Simulation summary

Bi(SO₃)F in #11 by DFT-r2SCAN -> frequency of the strongest IR mode 771 cm-1, IR intensity of the most intense mode 1650 km/mol, summed IR intensity ΣI_IR 5614 km/mol, wavenumber of the highest-lying longitudinal polar phonon 1040 cm-1
CuTaS₃ in #62 by DFT-r2SCAN -> frequency of the strongest IR mode 167 cm-1, IR intensity of the most intense mode 947 km/mol, summed IR intensity ΣI_IR 1649 km/mol, wavenumber of the highest-lying longitudinal polar phonon 433 cm-1
C₁₂H₂₂CaO₁₄ (calcium D-gluconate) in #5 by r²SCAN+rVV10 and r²SCAN -> frequency of the strongest IR mode 2994 cm-1, IR intensity of the most intense mode 3682 km/mol, summed IR intensity ΣI_IR 27823 km/mol, wavenumber of the highest-lying longitudinal polar phonon 3496 cm-1
Co₅GaS₈ in #216 by r²SCAN+U and HSE06 -> frequency of the strongest IR mode 364 cm-1, IR intensity of the most intense mode 773 km/mol, summed IR intensity ΣI_IR 1562 km/mol, wavenumber of the highest-lying longitudinal polar phonon 399 cm-1
CsTmZnTe₃ in #63 by r²SCAN+rVV10 and r²SCAN -> frequency of the strongest IR mode 105 cm-1, IR intensity of the most intense mode 225 km/mol, summed IR intensity ΣI_IR 759 km/mol, wavenumber of the highest-lying longitudinal polar phonon 200 cm-1
Mg30NiCoO32 in P4/mmm by r²SCAN+U and HSE06 -> frequency of the strongest IR mode 398 cm-1, IR intensity of the most intense mode 21497 km/mol, summed IR intensity ΣI_IR 37975 km/mol, wavenumber of the highest-lying longitudinal polar phonon 714 cm-1
Sn₃(PO₄)F₃ in #146 by DFT-r2SCAN -> frequency of the strongest IR mode 1045 cm-1, IR intensity of the most intense mode 2045 km/mol, summed IR intensity ΣI_IR 7445 km/mol, wavenumber of the highest-lying longitudinal polar phonon 1087 cm-1
IrTaO₄ in #109 by DFT-r2SCAN -> frequency of the strongest IR mode 449 cm-1, IR intensity of the most intense mode 1042 km/mol, summed IR intensity ΣI_IR 5611 km/mol, wavenumber of the highest-lying longitudinal polar phonon 837 cm-1
CaZnOS in Cmc21 by DFT-r2SCAN -> frequency of the strongest IR mode 235 cm-1, IR intensity of the most intense mode 369 km/mol, summed IR intensity ΣI_IR 2020 km/mol, wavenumber of the highest-lying longitudinal polar phonon 613 cm-1
ν-samarium orthoborate by DFT-r2SCAN -> frequency of the strongest IR mode 1338 cm-1, IR intensity of the most intense mode 1052 km/mol, summed IR intensity ΣI_IR 4525 km/mol, wavenumber of the highest-lying longitudinal polar phonon 1463 cm-1
NaP (sodium monophosphide) in #19 by DFT-r2SCAN -> frequency of the strongest IR mode 181 cm-1, IR intensity of the most intense mode 61.3 km/mol, summed IR intensity ΣI_IR 301 km/mol, wavenumber of the highest-lying longitudinal polar phonon 397 cm-1
CaYO(BO₃) in #62 by DFT-r2SCAN -> frequency of the strongest IR mode 1182 cm-1, IR intensity of the most intense mode 1118 km/mol, summed IR intensity ΣI_IR 5515 km/mol, wavenumber of the highest-lying longitudinal polar phonon 1364 cm-1
Zn₂SnS₄ in #121 by DFT-r2SCAN -> frequency of the strongest IR mode 278 cm-1, IR intensity of the most intense mode 941 km/mol, summed IR intensity ΣI_IR 1895 km/mol, wavenumber of the highest-lying longitudinal polar phonon 375 cm-1